Within r2SCAN with HSE06 band edges, Lu on the Ta site in LuTaO4 (lutetium tantalate) (space group #88) (remark: further charges may be stable) is found to have an E(0/−1) - E_VBM of 0.93 eV, an E_CBM - E(0/−1) of 5.08 eV, an E(−1/−2) - E_VBM of 1.09 eV and an E_CBM - E(−1/−2) of 4.92 eV. Within DD-RSH-CAM, a missing O atom in Ba2HfO4 (space group #139) (site 4e at 0 0 0.16) (remark: further charges may be stable) is found to have an E(+2/+1) - E_VBM of 3.62 eV, an E_CBM - E(+2/+1) of 2.47 eV, an E(+1/0) - E_VBM of 4.92 eV and an E_CBM - E(+1/0) of 1.17 eV. Sn at the Nb position in B-niobium(V) oxide (space group #15) was studied in HSE06, where its E(+1/0) - E_VBM equals 0.62 eV, its E_CBM - E(+1/0) equals 3.48 eV, its E(0/−1) - E_VBM equals 1.07 eV and its E_CBM - E(0/−1) equals 3.02 eV. Within DD-RSH-CAM, a missing H atom in NaBH4 (sodium borohydride) (space group #137) is found to have an E(+1/0) - E_VBM of 5.72 eV, an E_CBM - E(+1/0) of 4.23 eV, an E(0/−1) - E_VBM of 6.90 eV and an E_CBM - E(0/−1) of 3.04 eV. A pair made of F at the O position and Si at the Hf position in HfZrO4 (HZO) (space group #7) (an ordered alloy) was studied in r2SCAN (remark: some electrons of F_O–Si_Hf(-3) may be the host's own; some electrons of F_O–Si_Hf(-5) may be the host's own; F_O–Si_Hf(-5) may not be converged), where its E(−3/−5) - E_VBM equals 4.70 eV. As on S's site in anorpiment (As2S3) (space group P-1) (site 2i at 0.5 0.12 0.76) was studied in HSE06, where its E(+1/0) - E_VBM equals 0.79 eV, its E_CBM - E(+1/0) equals 1.84 eV, its E(0/−1) - E_VBM equals 1.51 eV and its E_CBM - E(0/−1) equals 1.13 eV. Within HSE06, a Mg interstitial in Mg2Pt3O8 (space group #12) (remark: further charges may be stable) is found to have an E(+2/+1) - E_VBM of 1.36 eV and an E_CBM - E(+2/+1) of 1.68 eV. Within r2SCAN+rVV10 with HSE06 band edges, C at the As position in InGaAs2 (space group #122) is found to have an E(0/−1) - E_VBM of 0.02 eV and an E_CBM - E(0/−1) of 0.84 eV. Fe at the W position in 2H-tungsten disulfide was studied in HSE06 (remark: further charges may be stable), where its E(+1/0) - E_VBM equals 0.02 eV and its E_CBM - E(+1/0) equals 1.56 eV. Within r2SCAN+rVV10 with HSE06 band edges, Mg at the La position in LaSb3Te6 (space group #11) is found to have an E(0/−1) - E_VBM of 0.01 eV and an E_CBM - E(0/−1) of 0.83 eV. The H interstitial in diamond (carbon) was studied in r2SCAN, where its E(+1/0) - E_VBM equals 0.97 eV and its E(0/−1) - E_VBM equals 3.36 eV. Within r2SCAN, Si at the Al position in a-Al–O (40 at.% Al and 60 at.% O) (mean over sites) (remark: the same calculation in HSE06 failed its lab check; a learned potential made the glass) is found to have an E(+1/0) - E_VBM of 4.31 eV, an E(0/−1) - E_VBM of 3.47 eV and an E(+1/−1) - E_VBM of 3.89 eV. Within HSE06, S at the O position in alpha-quartz germania is found to have an E(+1/0) - E_VBM of 1.55 eV and an E_CBM - E(+1/0) of 3.91 eV. Co at the Hf position in K2HfH6 (space group #189) was studied in HSE06 (remark: further charges may be stable), where its E(0/−1) - E_VBM equals 3.10 eV, its E_CBM - E(0/−1) equals 1.79 eV, its E(−1/−2) - E_VBM equals 4.63 eV and its E_CBM - E(−1/−2) equals 0.26 eV. O vacancy in BaLa2O4 (space group Fd-3m) was studied in HSE06 (remark: further charges may be stable), where its E(+2/+1) - E_VBM equals 2.70 eV, its E_CBM - E(+2/+1) equals 2.14 eV, its E(+1/0) - E_VBM equals 4.00 eV and its E_CBM - E(+1/0) equals 0.83 eV. Within DD-RSH-CAM, Ag at the Hf position in monoclinic hafnia (space group #14) is found to have an E(−2/−3) - E_VBM of 3.37 eV and an E_CBM - E(−2/−3) of 3.50 eV. A Te interstitial in Al2TeSe2 (space group #109) was studied in HSE06, where its E(+2/0) - E_VBM equals 0.40 eV, its E_CBM - E(+2/0) equals 2.88 eV, its E(0/−1) - E_VBM equals 2.52 eV, its E_CBM - E(0/−1) equals 0.77 eV, its E(−1/−2) - E_VBM equals 2.81 eV and its E_CBM - E(−1/−2) equals 0.48 eV. Within HSE06, Nb on the Ag site in AgNb3O8 (space group #72) is found to have an E(+4/+3) - E_VBM of 2.17 eV and an E_CBM - E(+4/+3) of 0.87 eV. O vacancy in Ba2Ca(BO3)2 (space group C2/m) (site 8j at 0.02 0.28 0.27) was studied in HSE06, where its E(+2/+1) - E_VBM equals 2.86 eV, its E_CBM - E(+2/+1) equals 3.04 eV, its E(+1/0) - E_VBM equals 3.35 eV, its E_CBM - E(+1/0) equals 2.55 eV, its E(0/−1) - E_VBM equals 5.57 eV and its E_CBM - E(0/−1) equals 0.32 eV. Within r2SCAN, P at the Si position in a-Zr–Si–O (16.7 at.% Zr, 16.7 at.% Si and 66.7 at.% O) (mean over sites) (remark: the same calculation in HSE06 failed its lab check; a learned potential made the glass) is found to have an E(+1/0) - E_VBM of 3.90 eV, an E(0/−1) - E_VBM of 2.80 eV and an E(+1/−1) - E_VBM of 3.35 eV. Within HSE06, Tl at the Ti position in a-Ti–O (33.3 at.% Ti and 66.7 at.% O) (mean over sites) (remark: this method failed its lab check; a learned potential made the glass) is found to have an E(−1/−3) - E_VBM of 2.87 eV and an E_CBM - E(−1/−3) of 1.37 eV. Within HSE06, N at the O position in Bi2O3 (bismuth(III) oxide) (space group #14) (site 4e at 0.22 0.05 0.34) (remark: further charges may be stable) is found to have an E(+3/−1) - E_VBM of 1.16 eV and an E_CBM - E(+3/−1) of 2.18 eV. Within HSE06, a missing Bi atom in chekhovichite (Bi2Te2O5(TeO3)2) (site 4e at 0.14 0.12 0.08) is found to have an E(+3/+2) - E_VBM of 0.32 eV, an E_CBM - E(+3/+2) of 3.75 eV, an E(+2/+1) - E_VBM of 0.82 eV, an E_CBM - E(+2/+1) of 3.24 eV, an E(+1/−1) - E_VBM of 1.19 eV and an E_CBM - E(+1/−1) of 2.88 eV. Ti on the Ca site in layered perovskite Ca3Ti2O7 (site 8b at 0.19 0.24 0.08) was studied in DD-RSH-CAM (remark: further charges may be stable), where its E(+2/+1) - E_VBM equals 4.10 eV. The H interstitial in Bi2Se2S (space group #62) was studied in DD-RSH-CAM (remark: further charges may be stable), where its E(+1/−1) - E_VBM equals 1.45 eV and its E_CBM - E(+1/−1) equals 0.02 eV. A Mg interstitial in MgPd2PtO6 (space group #65) was studied in r2SCAN with HSE06 band edges (remark: further charges may be stable), where its E(+2/+1) - E_VBM equals 0.40 eV, its E_CBM - E(+2/+1) equals 0.09 eV, its E(+1/0) - E_VBM equals 0.47 eV and its E_CBM - E(+1/0) equals 0.02 eV. Within HSE06, Li at the Mg position in olivine magnesium orthogermanate (site 4a at 0 0 0) (remark: further charges may be stable) is found to have an E(0/−1) - E_VBM of 0.96 eV and an E_CBM - E(0/−1) of 4.51 eV. Within HSE06, Si on Ga's site next to a vacancy of P in zinc-blende GaP (space group F-43m) (remark: Si_Ga–v_P can rearrange into a lower defect) is found to have an E(+2/0) - E_VBM of 0.83 eV, an E_CBM - E(+2/0) of 1.41 eV, an E(0/−1) - E_VBM of 1.50 eV and an E_CBM - E(0/−1) of 0.74 eV. Within DD-RSH-CAM, the H interstitial in SrY2S4 (space group #62) is found to have an E(+1/−1) - E_VBM of 2.27 eV and an E_CBM - E(+1/−1) of 1.01 eV. Within HSE06, a H interstitial in KSrCoH6 (space group #216) (remark: further charges may be stable) is found to have an E(+1/−1) - E_VBM of 3.41 eV and an E_CBM - E(+1/−1) of 0.96 eV. Within PBE0, Mg at the Sc position in C-type scandia is found to have an E(0/−1) - E_VBM of 1.08 eV. Within r2SCAN with HSE06 band edges, F on O's site in Li2HfO3 (space group C2/c) (site 8f at 0.23 0.42 0.51) (remark: further charges may be stable) is found to have an E(+1/0) - E_VBM of 5.34 eV and an E_CBM - E(+1/0) of 0.68 eV.